- MnGaAlO$_{4}$ (space group Cmcm, #63): r2SCAN+U density of states effective mass for electrons 0.35 m₀, CB effective density of states at 300 K 5.2e+18 per cm³, energy offset of the next same-spin conduction band 2.96 eV, effective mass of holes 1.8 m₀, hole density-of-states effective mass 5.2 m₀, effective density of states in the valence band at 300 K 3e+20 per cm³
- Ca2AgBiTe4 (space group P2/m): r²SCAN (remark: doubtful) electron effective mass m* 0.21 m₀
- CuInSe2 (space group P-4m2), -3% biaxial strain in the (001) plane: PBEsol strain energy per atom 9.476 meV/atom, average in-plane stress (tensile positive) -2.107 GPa
- Rb$_{3}$Be$_{2}$F$_{8}$ (space group R$\bar{3}$m, #166): r²SCAN V/N 15.7 Å^3/atom
- CdCl$_{2}$(0001)/tetragonal PbTiO$_{3}$(100): r2SCAN+rVV10 interface separation energy 0.281 J/m^2, closest atomic contact across the interface 3.02 Å, interfacial dipole shift -0.219 eV
- B$_{2}$Al$_{2}$P$_{3}$Sb (space group R3m, #160): HSE06 formation energy per atom -0.09 eV/atom
- Ba2FeWO6 (space group Fm-3m): r²SCAN density ρ 7.65 g/cc, decomposition energy ΔE$_{d}$ (compound minus competing phases) -1 meV/atom, cohesion energy 6.04 eV/atom, DOS at the Fermi level 0.20 per eV per atom
- MnOs$_{2}$F$_{12}$ (space group P$\bar{1}$, #2): HSE06 magnitude of the largest Mn magnetic moment within atomic spheres 4.24 μB, magnitude of the largest Os magnetic moment within atomic spheres 1.37 μB, magnitude of the largest F magnetic moment within atomic spheres 0.16 μB
- Cs₃KRb₂O₆ (space group Imm2), +2.4% isotropic strain within the (001) plane: r2SCAN+D4 electron effective mass m* 0.66 m₀
- Zr$_{3}$PtS$_{6}$Se$_{2}$ (space group P3m1, #156), -4.5% biaxial strain in the (0001) plane, other dimensions held: HSE06+D3 average nearest-neighbour interatomic distance 2.497 Å, d$_{min}$(Se–first shell) 2.449 Å, d$_{max}$ from Se to its first coordination shell 2.635 Å
- lintisite (Na$_{3}$LiTi$_{2}$Si$_{4}$O$_{14}$·2H$_{2}$O): r²SCAN E above hull 0.0 meV/atom, cohesion energy 5.47 eV/atom, density ρ 2.85 g/cc; vs expt.: density = 2.824 g/cm³ (lintisite, calculated from X-ray cell)
- Cs$_{4}$OI$_{2}$ (space group I4/mmm, #139): r2SCAN+rVV10 E above hull 42 meV/atom, cohesion energy 2.81 eV/atom, density ρ 4.19 g/cc, formation energy E$_{f}$ calculated with spin–orbit coupling (SOC) -1.541 eV/atom
- ordered Mg$_{0.25}$Cd$_{0.75}$Te (space group Amm2, #38): r2SCAN+rVV10 shifted to the HSE06 gap static refractive index n(0) 2.56, optical dielectric constant 6.57, real part of the complex refractive index at 589 nm 2.91, optical birefringence (λ → ∞) 0.004, birefringence Δn at 589 nm 0.011, threshold energy for direct absorption of 1 per micrometer 1.96 eV
- alpha-magnesium hydride, (110) surface, outermost layer H, subsurface Mg$_{2}$H$_{2}$, from the bulk band edges: r²SCAN surface electron affinity (EA) 2.50 eV
- wurtzite indium(III) phosphide (space group P6$_{3}$mc, #186): r2SCAN+rVV10 shifted to the HSE06 gap static refractive index n(0) 2.98, optical dielectric constant 8.89, real part of the complex refractive index at 589 nm 3.32, optical birefringence (λ → ∞) 0.032, birefringence Δn at 589 nm 0.073, threshold energy for direct absorption of 1 per micrometer 1.57 eV; vs expt.: InP (F-43m): electronic permittivity = 9.6 (table mostly at 300 K); InP (phase not stated): refractive index = 3.1 (photonic waveguide material)
- In$_{5}$NAs$_{3}$Sb (space group R3m, #160): PBEsol formation energy per atom 0.04 eV/atom
- Ac$_{2}$HgO$_{2}$S$_{2}$ (space group P$\bar{3}$m1, #164): r2SCAN+rVV10 Hg 5d electron count per atom (filled states) 9.9, normalized first moment of the occupied Hg 5d projected density of states about the VBM -6.49 eV, Ac 6d electron count per atom (filled states) 1.3, normalized first moment of the occupied Ac 6d projected density of states about the VBM -2.16 eV, Ac 5f electron count per atom (filled states) 0.4, normalized first moment of the occupied Ac 5f projected density of states about the VBM -1.64 eV
- ScRh$_{2}$PtB (space group P4/mmm, #123): r²SCAN density of states within about 0.4 eV of the Fermi energy 0.142 states/eV per atom
- HgTeO3 (space group P-1): r²SCAN V/N 15.9 Å^3/atom
- Sc$_{3}$MoHf$_{3}$N$_{8}$ (space group R$\bar{3}$m, #166): PBEsol density of states within about 0.4 eV of the Fermi energy 0.331 states/eV per atom
- Ag2CuTaTe4 (space group P-42m), holes: r2SCAN+SOC max. power factor/τ (Seebeck magnitude ≥ 100 μV/K, T = 300 K) 5.1 ×10¹⁰ W/(m K² s)
- MnCo2AuN (space group P4/mmm), on the lattice of MnCo2CuN: PET-OMat-S (machine-learned potential) frequency of the lowest Γ-point optical mode (negative values denote imaginary frequencies) 130.5 cm⁻¹
- beta-BiKP₂Se₆: r2SCAN+rVV10 and r2SCAN (remark: signs depend on the cell's orientation) piezoelectric strain constant d14 6.1 pC/N, piezoelectric strain constant d16 -34.9 pC/N, piezoelectric strain constant d21 -11.2 pC/N, piezoelectric strain constant d22 -68.8 pC/N, piezoelectric strain constant d23 36.8 pC/N, piezoelectric strain constant d25 -3.4 pC/N
- Sb2Te5 (space group C2/m): r2SCAN+SOC (remark: The undoped crystal's own electrons and holes change the coefficient by 10 μV/K or more up to 10¹⁹ per cm³ at 600 K and up to 10¹⁹ at 900 K, and the second set's often at heavier doping and lower temperature too. Those values, of which some even have their sign reversed, hang on the gap, and on giving electrons and holes the same relaxation time. r2SCAN usually makes a gap too narrow. HSE06 gives these bands a gap of 0.49 eV) undoped σ/τ along the least conducting axis at 300 K 0.0010 ×10¹⁸ per Ω m s, undoped σ/τ along the least conducting axis at 600 K 0.057 ×10¹⁸ per Ω m s, undoped σ/τ along the least conducting axis at 900 K 0.28 ×10¹⁸ per Ω m s
- Ba2NdRuO6 (space group C2/m), at 300 K: r²SCAN median MFP of heat-carrying phonons 2.7 nm, median group velocity of heat-carrying phonons 2.1 km/s, median lifetime of heat-carrying phonons 1.6 ps
- HfTiSi (space group P-62m): PBEsol frequency of the lowest Γ-point optical mode (negative values denote imaginary frequencies) 119.8 cm⁻¹, 300 K lattice-scattering resistivity in the basal plane 57.47 μΩ·cm, ρ$_{c}$ (phonon-limited, 300 K) 12.81 μΩ·cm, electron-phonon coupling strength λ 0.171, conduction-electron mean free path at 300 K 8.869 nm
- ordered In$_{0.875}$Al$_{0.125}$As (space group F$\bar{4}$3m, #216): r2SCAN+rVV10 shear modulus 30 GPa, Young's modulus E 78 GPa
- CaLa2N (space group R3m): r2SCAN+rVV10 L* 71, CIE a* 3, CIELAB b* 14, metric chroma C*$_{ab}$ 15
- Y$_{6}$SnSb$_{2}$Te$_{3}$ (space group C2/m, #12): r2SCAN+rVV10 partial DOS of Y 4d states at E$_{F}$ per eV and Y atom 0.52, partial DOS of Sn 5s states at E$_{F}$ per eV and Sn atom 0.003, partial DOS of Sn 5p states at E$_{F}$ per eV and Sn atom 0.11, partial DOS of Sb 5s states at E$_{F}$ per eV and Sb atom 0.003, partial DOS of Sb 5p states at E$_{F}$ per eV and Sb atom 0.076, partial DOS of Te 5s states at E$_{F}$ per eV and Te atom 0.003
- VAg4 (space group C2/m): PET-OMat-S (machine-learned potential) shear modulus (VRH average) 29.12 GPa, Young's modulus (Voigt–Reuss–Hill average) 78.38 GPa, maximum phonon frequency at Γ (simulation cell) 182.0 cm⁻¹, Poisson's ratio from the Hill-averaged bulk and shear moduli 0.346, polycrystalline longitudinal elastic wave velocity v$_{l}$ 3.659 km/s, shear sound speed (polycrystalline) 1.776 km/s
- Ti$_{10}$CrSb$_{5}$ (space group I422, #97): r²SCAN partial DOS of Ti 3d states at E$_{F}$ per eV and Ti atom 1.04, partial DOS of Cr 3d states at E$_{F}$ per eV and Cr atom 0.78, partial DOS of Sb 5s states at E$_{F}$ per eV and Sb atom 0.008, partial DOS of Sb 5p states at E$_{F}$ per eV and Sb atom 0.073
- Zn$_{3}$BeS$_{4}$ (space group I$\bar{4}$2m, #121), beryllium vacancy (VBe): HSE06 (remark: further charges may be stable) transition level ε(0/2+) measured from the VBM 0.56 eV, transition level ε(0/2+) measured down from the CBM 3.44 eV, transition level ε(2-/0) measured from the VBM 1.18 eV, transition level ε(2-/0) measured down from the CBM 2.82 eV